Calculated properties

Q: What does DFT-r2SCAN give for Ca₂Pt₄GeSb₃ in P4̄m2, #115?
A: The mean atomic volume is 21.7 Å³/atom.

Q: What does DFT-r2SCAN give for MoFeGe in F4̄3m, #216 (absolute temperature 300 K)?
A: The median phonon MFP for thermal transport is 51 nm, the median heat-carrier speed is 3.4 km/s and the median τ of heat-carrying phonons is 12 ps.